DFT results

[DFT (r2SCAN)] ScCuPbS3 in Cmcm: unit cell volume (Z = 4) = 479.3 Å³
[r2SCAN+rVV10] InAlSe2 in I4/mcm: unit cell volume (16 atoms) = 401.3 Å³
[hybrid DFT (HSE06)] Hg3CdTe4 in I-42m: unit cell volume = 564.8 Å³, number of formula units Z = 2
[DFT (PBE)] Sr2HfTiO6 in I4/m: unit-cell volume = 261.6 Å³, number of formula units Z = 2
[DFT (PBEsol)] ZnTi3C2 in P6_3/mmc: unit cell volume = 147.4 Å³, number of atoms in the cell = 12
[DFT (PBEsol)] HgMnCl2 in C2/m: cell volume = 204.2 Å³, number of formula units Z = 2, volume per atom = 25.53 Å³
[DFT (r2SCAN)] Fe3Mn5N2 in I4/mmm: cell volume = 237.4 Å³, number of atoms in the cell = 20
[DFT (LDA)] Pt2Co4TaTi in Pmm2 (remark: doubtful): unit cell volume = 98.43 Å³, number of atoms in the cell = 8, volume per atom = 12.30 Å³
[DFT (PBEsol)] lanthanum niobate in I4_1/amd: conventional cell volume (Z = 4) = 388.2 Å³
[optB88-vdW] CdSrK2Cl6 in Fm-3m: volume of the unit cell (Z = 4) = 1269 Å³
[DFT (LDA)] ZnIn in Fd-3m: unit cell volume (16 atoms) = 314.5 Å³, volume per atom = 19.66 Å³
[PET-MAD-S 1.6 (machine-learned potential)] ZnC2Se2 in Pc: volume of the unit cell (Z = 2) = 157.5 Å³, volume per atom = 15.75 Å³
[hybrid DFT (HSE06)] Bi3Mn6Se2S in C2/m (remark: not the ground state): cell volume V (24 atoms) = 540.3 Å³, volume per atom = 22.51 Å³
[DFT (r2SCAN)] CrAgSi2O6 in C2/c: cell volume (40 atoms) = 434.4 Å³
[r2SCAN+rVV10] Ru4TiBa6CsO18 in P-3m1: unit-cell volume (30 atoms) = 466.5 Å³
[DFT (PBEsol)] hcp Mg in P63/mmc: unit-cell volume (2 atoms) = 44.99 Å³
[DFT (PBEsol)] Al3NiCuIrZr3 in P-6: unit cell volume (Z = 1) = 146.7 Å³
[DFT (r2SCAN)] AgCu3Ti4Zr4 in Cm: volume of the unit cell (Z = 2) = 426.1 Å³, volume per atom = 17.75 Å³
[DFT (LDA)] YNi4Sn in Cmmm: unit cell volume = 171.1 Å³, number of formula units Z = 2
[hybrid DFT (HSE06)] Nb2MoRu in Fm-3m: cell volume (16 atoms) = 255.1 Å³
[PET-MAD-S 1.6 (machine-learned potential)] HfTiSi4 in Amm2: unit cell volume = 181.4 Å³, number of atoms in the cell = 12
[WC] GaAl3O6 in Cm: volume of the unit cell = 196.8 Å³, number of formula units Z = 2
[HSEsol] PtW3 in P2/m: unit cell volume (4 atoms) = 61.53 Å³
[TM] Pt2RhSc in P4/mmm: unit cell volume = 61.00 Å³, number of formula units Z = 1, volume per atom = 15.25 Å³